Simulation summary

formula  space group  functional  bandwidth of hyperbolic dispersion [eV]  interband ε$_{2}$ averaged over 800–2500 nm
CuTaNbS4  P3m1  r²SCAN+rVV10  0.26  2.5